Computed values

At the DFT-r2SCAN level, CuCaSi$_{2}$ [P2$_{1}$/m, monoclinic] shows an energy above hull of 34 meV/atom, a cohesive energy of 4.26 eV/atom, a states at Fermi level of 0.18 per eV per atom, an unenhanced Sommerfeld coefficient of 1.72 mJ/(mol K²) and a density of 3.76 g/cm³.
At the DFT-r2SCAN level, InZrIr$_{2}$ [Pmmm, orthorhombic] shows an energy above hull of 67 meV/atom, a cohesive energy of 6.25 eV/atom, a states at Fermi level of 0.24 per eV per atom, an unenhanced Sommerfeld coefficient of 2.28 mJ/(mol K²), a density of 14.21 g/cm³ and a formation energy with spin-orbit coupling of -0.640 eV/atom.
At the DFT-r2SCAN level, Ca3MgSn12 [P4/mmm] shows an energy above hull of 92 meV/atom, a cohesive energy of 3.18 eV/atom, a states at Fermi level of 0.33 per eV per atom, an unenhanced Sommerfeld coefficient of 12.5 mJ/(mol K²), a density of 6.18 g/cm³ and a formation energy with spin-orbit coupling of -0.238 eV/atom.
At the DFT-r2SCAN level, In$_{3}$RhMg$_{12}$ [P4/mmm, tetragonal] shows an energy above hull of 40 meV/atom, a cohesive energy of 2.21 eV/atom, a states at Fermi level of 0.41 per eV per atom, an unenhanced Sommerfeld coefficient of 15.5 mJ/(mol K²) and a density of 3.66 g/cm³.